HSE gives Al2GaN3 (Cm) a HSE06 Fermi surface complexity factor for electrons of 1, a HSE06 electron effective mass along the lightest direction of 0.28 m₀, an effective mass m* of electrons along the axis of largest mass from the HSE06 hybrid functional of 0.29 m₀, a minimum vertical separation between the two lowest conduction bands near the CBM (HSE06) of 1.65 eV, an assured electron Fermi-surface complexity factor N_v*K* at the HSE06 level of 1 and an assured DOS mass m_d* for electrons from HSE06 of 0.28 m₀.

HSE predicts that CaIn2P2 (P63/mmc) has a HSE06 Fermi surface complexity factor for electrons of 2.9, a HSE06 electron effective mass along the lightest direction of 0.24 m₀, an effective mass m* of electrons along the axis of largest mass from the HSE06 hybrid functional of 0.32 m₀, a minimum vertical separation between the two lowest conduction bands near the CBM (HSE06) of 0.08 eV, an assured electron Fermi-surface complexity factor N_v*K* at the HSE06 level of 2.9 and an assured DOS mass m_d* for electrons from HSE06 of 0.59 m₀.